| Formula | Symmetry | Method | Result |
|---|---|---|---|
| Mn₂Cr₃AlS₈ | R3̄m | HSE06 | cell volume V (hexagonal axes, Z = 3) 780.9 Å³ |
| NbZrN₂ | P4/nmm | r2SCAN | cell volume V 91.34 Å³; number of formula units Z 2 |
| PrAlSi₂ | P3̄m1 | r2SCAN | unit-cell volume (8 atoms) 169.4 Å³; volume per atom 21.18 Å³ |
| Ga₂AsBi | I4̄2d | SOGGA | unit-cell volume (16 atoms) 423.0 Å³ |
| SiGe₃ | P3m1 | PBE+D3(BJ) | volume of the conventional unit cell 89.50 Å³; number of formula units Z 1 |
| TiRhPtAu | Pmmm | r2SCAN+SOC | cell volume V 60.52 Å³; number of atoms in the cell 4 |
| Ta3Fe2Rh | Cmmm | PBE | cell volume V (12 atoms) 181.4 Å³ |
| burnt lime (CaO) | - | r2SCAN0 | unit-cell volume (Z = 4) 109.2 Å³ |
| BaMg2Zn2 | C2/m | HSE06 | cell volume 278.7 Å³; number of atoms in the cell 10; volume per atom 27.87 Å³ |
| LaAgO | P4/nmm | PBEsol | unit cell volume 123.1 Å³; number of atoms in the cell 6; volume per atom 20.52 Å³ |
| LaZn₅ | P6/mmm | LDA | cell volume V 99.92 Å³; number of atoms in the cell 6 |
| UWN₄ | P4/mmm | PET-OMat-S (machine-learned potential) | unit cell volume (Z = 1) 66.14 Å³; volume per atom 11.02 Å³ |
| IrPd₂Bi₄ | C2/m | r2SCAN | cell volume (14 atoms) 337.8 Å³; volume per atom 24.13 Å³ |
| CdZnSeTe | R3m | PBEsol | conventional cell volume (hexagonal axes) 336.6 Å³; number of atoms in the cell 12 |
| Mg₂Cd₄SeS₃Te₂ | P1 | r2SCAN | volume of the conventional unit cell (Z = 1) 338.4 Å³ |
| SrTiGeO5 | C2/c | r2SCAN | unit cell volume (32 atoms) 408.3 Å³; volume per atom 12.76 Å³ |
| TaMoC₂ | P3̄m1 | PBEsol | unit cell volume 43.45 Å³; number of formula units Z 1 |
| Fr₂CdH₄ | I4/mmm | r2SCAN | volume of the conventional unit cell (Z = 2) 300.6 Å³; volume per atom 21.47 Å³ |
| K₂CaI₃Br | Cm | SevenNet-l3i5+D3(BJ) (machine-learned potential) | volume of the unit cell 529.6 Å³; number of formula units Z 2 |
| CaMgGa₃ | I4̄m2 | HSE12 | unit cell volume 209.3 Å³; number of atoms in the cell 10 |
| Ba₄ZnCd | Cmmm | r2SCAN+SOC | unit-cell volume (12 atoms) 548.8 Å³; volume per atom 45.74 Å³ |
| Ba₂SnSbO₆ | P4/mmm | r2SCAN+rVV10 | conventional cell volume (Z = 2) 292.0 Å³; volume per atom 14.60 Å³ |
| TaNbAsP | Imm2 | MACE-MPA-0 (machine-learned potential) | unit cell volume 132.1 Å³; number of formula units Z 2 |
| Hf2ZnCu | P4/mmm | PET-OMAD-S (machine-learned potential) | conventional cell volume 67.50 Å³; number of atoms in the cell 4 |
| InGa₅Te₃Se₃ | Cm | HSE06+D3(BJ) | cell volume V 642.4 Å³; number of formula units Z 2; volume per atom 26.77 Å³ |
| C15 TaV2 | Fd-3m | r2SCAN | cell volume V (Z = 8) 357.8 Å³ |
| LiRhTiO₄ | Imma | r2SCAN | conventional cell volume 296.0 Å³; number of atoms in the cell 28 |
| theta-aluminum(III) oxide | - | LDA | volume of the conventional unit cell (20 atoms) 182.4 Å³ |
| Ta2V3C4 | C2/m | r2SCAN | volume of the unit cell 191.5 Å³; number of atoms in the cell 18 |
| ScInGa₂O₆ | R3 | LDA | cell volume V (hexagonal axes) 314.6 Å³; number of formula units Z 3; volume per atom 10.49 Å³ |
| Cs₂Mg₂Zn₆AsP₅ | Fmm2 | PBEsol | volume of the unit cell 1401 Å³; number of formula units Z 4 |
| CsCNS | Pnma | MACE-MPA-0 (machine-learned potential) | unit cell volume (16 atoms) 466.7 Å³ |